DFT results

Pd2Ga in Pnma, No. 62; PBEsol, quasi-harmonic to first order, at constant pressure, with the electrons' part, if any; isobaric heat capacity Cp at 300 K (PBEsol): 74.1 J/(mol K)
Zn7Nb2N8 in F-43m, No. 216; PBEsol, quasi-harmonic to first order, at constant pressure, with the electrons' part, if any; isobaric heat capacity Cp at 300 K (PBEsol): 335 J/(mol K)
Ti2AlB2 in P-6m2, No. 187; PBEsol, quasi-harmonic to first order, at constant pressure; isobaric heat capacity Cp at 300 K (PBEsol): 90.0 J/(mol K)
ThNi8BeSi4 in I4/mcm, No. 140; PBEsol, quasi-harmonic to first order, at constant pressure, with the electrons' part, if any; isobaric heat capacity Cp at 300 K (PBEsol): 318 J/(mol K)
NdGaSb2 in C222_1, No. 20; PBEsol, quasi-harmonic to first order, at constant pressure, with the electrons' part, if any; isobaric heat capacity Cp at 300 K (PBEsol): 99.6 J/(mol K)
Sc3SnB in Pm-3m, No. 221; PBEsol, quasi-harmonic to first order, at constant pressure, with the electrons' part, if any; isobaric heat capacity Cp at 300 K (PBEsol): 110.5 J/(mol K)
Mg13TlPb5 in P3m1, No. 156; PBEsol, quasi-harmonic to first order, at constant pressure, with the electrons' part, if any; isobaric heat capacity Cp at 300 K (PBEsol): 471 J/(mol K)
YTh2S in R3m; PBEsol, quasi-harmonic to first order, at constant pressure; isobaric heat capacity Cp at 300 K (PBEsol): 98.8 J/(mol K)
Ca3LuPd4 in Im-3m, No. 229; PBEsol, quasi-harmonic to first order, at constant pressure, with the electrons' part, if any; isobaric heat capacity Cp at 300 K (PBEsol): 200.8 J/(mol K)
Y2CH2 in P-3m1, No. 164; PBEsol, quasi-harmonic to first order, at constant pressure; isobaric heat capacity Cp at 300 K (PBEsol): 81.0 J/(mol K)
La4Pt3 in I-43d; PBEsol, quasi-harmonic to first order, at constant pressure, with the electrons' part, if any; isobaric heat capacity Cp at 300 K (PBEsol): 180.6 J/(mol K)
TbNi2P2 in I4/mmm; PBEsol, quasi-harmonic to first order, at constant pressure, with the electrons' part, if any; isobaric heat capacity Cp at 300 K (PBEsol): 115.5 J/(mol K)
Sr7Ag3 in P6_3mc, No. 186; PBEsol, quasi-harmonic to first order, at constant pressure, with the electrons' part, if any; isobaric heat capacity Cp at 300 K (PBEsol): 257 J/(mol K)
Y2Ru3Si5 in Ibam, No. 72; PBEsol, quasi-harmonic to first order, at constant pressure, with the electrons' part, if any; isobaric heat capacity Cp at 300 K (PBEsol): 225 J/(mol K)
Zr3Nb2Ge3B in P6_3/mcm, No. 193; PBEsol, quasi-harmonic to first order, at constant pressure, with the electrons' part, if any; isobaric heat capacity Cp at 300 K (PBEsol): 204.3 J/(mol K)
KAcPoTe in P-6m2, No. 187; PBEsol, quasi-harmonic to first order, at constant pressure; isobaric heat capacity Cp at 300 K (PBEsol): 100.8 J/(mol K)
C14 Laves phase Na2Ba in P6_3/mmc, No. 194; PBEsol, quasi-harmonic to first order, at constant pressure, with the electrons' part, if any; isobaric heat capacity Cp at 300 K (PBEsol): 78.3 J/(mol K)
AlCrO3 in R-3, No. 148; PBEsol, quasi-harmonic to first order, at constant pressure; isobaric heat capacity Cp at 300 K (PBEsol): 86.0 J/(mol K)
NdRe2Si2 in Imma, No. 74; PBEsol, quasi-harmonic to first order, at constant pressure; isobaric heat capacity Cp at 300 K (PBEsol): 115.0 J/(mol K)
ordered Ga0.125Al0.875 in P4/mmm, No. 123; PBEsol, quasi-harmonic to first order, at constant pressure; isobaric heat capacity Cp at 300 K (PBEsol): 24.3 J/(mol K)
Pd2Cd2In in P4/mbm, No. 127; PBEsol, quasi-harmonic to first order, at constant pressure; isobaric heat capacity Cp at 300 K (PBEsol): 124.5 J/(mol K)
alpha-LiAlO2 in R-3m; PBEsol, quasi-harmonic to first order, at constant pressure, with the electrons' part, if any; isobaric heat capacity Cp at 300 K (PBEsol): 70.8 J/(mol K) [lab value: heat capacity 67.83 J/(mol K) (α, 298.15 K)]
MoNiP2 in P6_3/mmc, No. 194; PBEsol, quasi-harmonic to first order, at constant pressure, with the electrons' part, if any; isobaric heat capacity Cp at 300 K (PBEsol): 87.6 J/(mol K)
ThNiSi2 in Cmcm, No. 63; PBEsol, quasi-harmonic to first order, at constant pressure, with the electrons' part, if any; isobaric heat capacity Cp at 300 K (PBEsol): 91.6 J/(mol K)